Crystal & Symmetry & Theory & Result \\
\hline
W3O7F & Cmmm & r2SCAN+U & mean Bader basin volume V_Bader of W 9.6 Å³; mean Bader basin volume V_Bader of O 12.4 Å³; mean Bader basin volume V_Bader of F 13.1 Å³ \\
VMn3Rh4 & Pmmm & r²SCAN & mean Bader basin volume V_Bader of V 9.3 Å³; mean Bader basin volume V_Bader of Mn 10.6 Å³; mean Bader basin volume V_Bader of Rh 17.7 Å³ \\
Ba6BiSe2Br3 & C2/m & r2SCAN+rVV10 & mean Bader basin volume V_Bader of Ba 30.6 Å³; mean Bader basin volume V_Bader of Bi 57.3 Å³; mean Bader basin volume V_Bader of Se 43.0 Å³; mean Bader basin volume V_Bader of Br 41.5 Å³ \\
Na2HoBiS4 & P2/m & r²SCAN & mean Bader basin volume V_Bader of Na 9.5 Å³; mean Bader basin volume V_Bader of Ho 15.3 Å³; mean Bader basin volume V_Bader of Bi 21.3 Å³; mean Bader basin volume V_Bader of S 32.4 Å³ \\
Ba5InSe6 & C2/m & r2SCAN+rVV10 & mean Bader basin volume V_Bader of Ba 28.2 Å³; mean Bader basin volume V_Bader of In 25.4 Å³; mean Bader basin volume V_Bader of Se 41.2 Å³ \\
Ca3Mg9Rh2 & Immm & r²SCAN & mean Bader basin volume V_Bader of Ca 16.5 Å³; mean Bader basin volume V_Bader of Mg 18.4 Å³; mean Bader basin volume V_Bader of Rh 57.6 Å³ \\
V5Ga4 & I4/mmm & r²SCAN & mean Bader basin volume V_Bader of V 12.5 Å³; mean Bader basin volume V_Bader of Ga 16.0 Å³ \\
Au5Zn2Ga2 & C2/m & r²SCAN & mean Bader basin volume V_Bader of Au 21.7 Å³; mean Bader basin volume V_Bader of Zn 13.5 Å³; mean Bader basin volume V_Bader of Ga 13.7 Å³ \\
RbCuPuTeSe2 & P21/m & r2SCAN+rVV10 & mean Bader basin volume V_Bader of Rb 28.1 Å³; mean Bader basin volume V_Bader of Cu 15.0 Å³; mean Bader basin volume V_Bader of Pu 20.4 Å³; mean Bader basin volume V_Bader of Te 41.8 Å³; mean Bader basin volume V_Bader of Se 36.1 Å³ \\
Y4Te7 & P-42m & r2SCAN+rVV10 & mean Bader basin volume V_Bader of Y 16.7 Å³; mean Bader basin volume V_Bader of Te 37.5 Å³ \\
MgSbF5 & P21/c & r²SCAN & mean Bader basin volume V_Bader of Mg 4.6 Å³; mean Bader basin volume V_Bader of Sb 17.6 Å³; mean Bader basin volume V_Bader of F 14.7 Å³ \\
Ca2IrPtGe4 & Amm2 & r²SCAN & mean Bader basin volume V_Bader of Ca 13.5 Å³; mean Bader basin volume V_Bader of Ir 23.4 Å³; mean Bader basin volume V_Bader of Pt 23.8 Å³; mean Bader basin volume V_Bader of Ge 20.0 Å³ \\